Calculated properties

Q: What does PBEsol give for PbCd2ZnSe4 [P1]?
A: The cell volume V (16 atoms) is 412.4 Å³ and the volume per atom is 25.78 Å³.

Task: estimate the r2SCAN result for YMnCo4 [F-43m].
Answer: cell volume V 335.0 Å³, number of atoms in the cell 24 and volume per atom 13.96 Å³

Q: What does MACE-MPA-0 (machine-learned potential) give for MgSiO3 [C2/m]?
A: The cell volume V is 188.6 Å³ and the number of atoms in the cell is 20.

Q: What does PBEsol give for Pt4SiGe3 [Pm]?
A: The cell volume V is 126.9 Å³ and the number of formula units Z is 1.